Computed values

Task: estimate the B3LYP result for Sn4Ti9O26 [I4_1/amd].
Answer: heat of formation -2.81 eV atom⁻¹

Q: What does rev-vdW-DF2 give for ReW3S8 [P-6m2]?
A: The calculated VBM–CBM gap is 0.00 eV.

Task: estimate the r2SCAN with HSE06 band edges result for the point defect Y_{Co} in Co3YO6 [C2/m] (site 4h at 0 0.17 0.5, in equilibrium with the phases into which the crystal would decompose) (remark: further charges may be stable).
Answer: formation energy in the 0 charge state with the Fermi level at the valence band maximum 2.84 eV, formation energy in the -1 charge state with the Fermi level at the valence band maximum 6.20 eV, formation energy in the -2 charge state with the Fermi level at the valence band maximum 9.79 eV and formation energy in the -3 charge state with the Fermi level at the valence band maximum 13.83 eV

Task: estimate the r²SCAN result for ScHf4Rh5 [P4/mmm].
Answer: absorption cross section per unit volume of a small sphere in water from 400 to 700 nm 21 μm²/μm³ and absorption cross section per unit volume of a small sphere in water from 700 to 1350 nm 7.1 μm²/μm³

Q: What does r²SCAN give for Cr4Hf2Ge5 [Ibam]?
A: The N(EF) with SOC is 0.56 per eV per atom.

Task: estimate the r²SCAN result for AlNi5La12 [Immm].
Answer: EFG Vzz (Al) 0.53 ×10²¹ V/m², EFG asymmetry parameter η at the Al site 0.57, Al NQCC (absolute value) 1.90 MHz and highest-frequency Al NQR line 0.539 MHz

Q: What does r2SCAN+rVV10 give for Lu2NBr3 [C2/m]?
A: The average net Bader charge per Lu atom is 1.99 e, the average net Bader charge per N atom is -1.85 e and the average net Bader charge per Br atom is -0.71 e.

Task: estimate the r²SCAN result for Ti3VMo [P21/m].
Answer: shear modulus 52 GPa and E 138 GPa

Task: estimate the r²SCAN result for GaPtTi2 [P4/mmm].
Answer: Drude plasma energy ħΩ_p 3.38 eV, root-mean-square Fermi velocity 3.05 ×10⁵ m/s, ρλ 14.2 ×10⁻¹⁶ Ω m², lowest Drude plasma frequency 2.64 eV, maximum Drude plasma frequency 3.70 eV and ρ0λ along the best axis 11.9 ×10⁻¹⁶ Ω m²

Task: estimate the r2SCAN+rVV10 result for cubic YMg(100) on top of cubic RuS2(100) (remark: this method failed a lab check: work of separation).
Answer: work of separation W_sep 4.59 J m⁻²

Q: What does r2SCAN+rVV10 with HSE06 band edges give for the point defect N_{Te} in ZnMgTe2 [I-42d] (in the growth that favours it most)?
A: The formation energy in the +1 charge state with the Fermi level at the valence band maximum is 3.45 eV, the formation energy in the 0 charge state with the Fermi level at the valence band maximum is 2.76 eV and the formation energy in the -1 charge state with the Fermi level at the valence band maximum is 2.87 eV.

Q: What does HSE06 give for ZrNp2S6 [C2/m]?
A: The calculated VBM–CBM gap is 1.83 eV.

Q: What does r²SCAN give for PdTh [Pnma]?
A: The spectral position of the reflectivity minimum is 420 nm and the R_min at the reflectivity dip is 40 %.

Q: What does r2SCAN shifted to the HSE06 gap + spin-orbit coupling give for CaBi3O(PO4)3 [P21/m]?
A: The direct-transition absorption onset at α = 1 × 10⁴ cm⁻¹ is 3.54 eV, the calculated offset of the absorption onset above the band gap is 0.65 eV, the direct-transition absorption onset at α = 10 × 10⁴ cm⁻¹ is 4.03 eV, the linear absorption coefficient (direct transitions, 589 nm) is 0.00 per μm and the ideal PCE at 0.5 μm absorber thickness (direct transitions only) is 2.5 %.

Q: What does r²SCAN give for SnNi2Er2 [P4/mbm]?
A: The C11 is 151 GPa, the C12 is 67.2 GPa, the C13 is 81.2 GPa, the C33 is 123 GPa, the C44 is 49.4 GPa and the C66 is 43.4 GPa.

Q: What does r²SCAN give for stannic pyrophosphate [P-1]?
A: The wavenumber shift per unit pressure of the highest-lying mode is 4.3 cm-1/GPa, the γi of the highest-frequency mode is 0.15 and the K is 42 GPa.

Task: estimate the r2SCAN+U result for CaFeSbO5 [C2/c].
Answer: maximum spin moment within an atomic sphere 3.77 Bohr magnetons

Q: What does HSE06+BSE give for C6H16ClN [P31c] (at 1.5 GPa)?
A: The binding energy E_bind of the lowest momentum-direct exciton is 1.472 eV, the first bright exciton energy EX is 6.331 eV and the n_BSE(589 nm) is 1.723.

Q: What does r²SCAN give for ZnRb2Ge2O6 [C222_1]?
A: The electron effective mass along c is 0.39 m0, the electron effective mass along the b axis is 0.41 m0 and the electron effective mass me* along the a direction is 0.42 m0.

Q: What does r²SCAN give for In2Au2Pd [R-3m]?
A: The intensity reflection coefficient at 450 nm is 59 %, the intensity reflection coefficient at 550 nm is 59 %, the intensity reflection coefficient at 633 nm is 60 % and the intensity reflection coefficient at 650 nm is 61 %.

Task: estimate the HSE06 result for NpAg2Tl2Se4 [C2/m].
Answer: calculated minimum direct energy gap 1.60 eV

Task: estimate the r²SCAN result for ZnBaGe [P6_3/mmc].
Answer: (s11 + s12) at T = 0 K 9.99 1/TPa, 0 K compliance matrix element S13 -3.39 1/TPa and 0 K compliance matrix element S33 16.0 1/TPa

Task: estimate the r2SCAN + spin-orbit coupling result for conduction electrons in GaCoFeTi [F-43m] (remark: The undoped crystal's own electrons and holes change the coefficient by 10 μV/K or more up to 10²⁰ per cm³ at 300 K, up to 10²¹ at 600 K and up to 10²¹ at 900 K, and the second set's often at heavier doping and lower temperature too. Those values, of which some even have their sign reversed, hang on the gap, and on giving electrons and holes the same relaxation time. HSE06 gives these bands a gap of 1.01 eV).
Answer: (PF/τ)_max (300 K) 48 ×10¹⁰ W/(m K² s), (PF/τ)_max (600 K) 79 ×10¹⁰ W/(m K² s) and (PF/τ)_max (900 K) 64 ×10¹⁰ W/(m K² s)

Task: estimate the r²SCAN result for Al2Ir2Sr [P4/nmm].
Answer: bulk modulus 119 GPa